Calculated properties

compound & space group & theory & result \\
\hline
ReTeS & F-43m & r2SCAN & energy above the convex hull 0.0 meV/atom; cohesive energy Ec 4.70 eV/atom; calculated density 8.82 g/cm^3; DFT+SOC formation energy -0.405 eV/atom \\
dhcp palladium & - & PBEsol & mean density of states in a window of roughly ±0.2 eV centred on EF 2.200 states/eV per atom; average electron speed at the Fermi level 2.377 10⁵ m/s \\
Na2MnSe3 & C2/m & r2SCAN shifted to the HSE06 gap & theoretical optical absorption onset relative to Eg 0.36 eV; optical absorption edge at 10 μm⁻¹ (direct transitions only) 1.23 eV; coefficient of direct absorption for 589 nm light 36 per μm; ideal solar conversion efficiency of a 0.5 micron thick PV cell without phonon-assisted absorption 17.8 % \\
C8H13NO3S & P2_1 & r2SCAN+rVV10 & effective mass of holes in the c direction 2.2 m₀; hole effective mass along [010] 7.2 m₀ \\
NdMgNi4 & F-43m & r2SCAN & average Bader volume of Nd 18.1 Å3; average Bader volume of Mg 6.1 Å3; average Bader volume of Ni 15.7 Å3 \\
LiMgRhO4 & Imma & r2SCAN & theoretical band-gap energy 0.57 eV \\
Sc2Nb3Ge3 & Amm2 & r2SCAN & CIE L* 77; CIE a* -1; CIE 1976 b* coordinate 5; CIELAB chroma C* 5 \\
CsTbSiS4 & P2_12_12_1 & r2SCAN+rVV10 and r2SCAN & C11 55.8 GPa; C12 16.3 GPa; C13 11.4 GPa; C22 73.9 GPa; C23 11.7 GPa; C33 50.9 GPa \\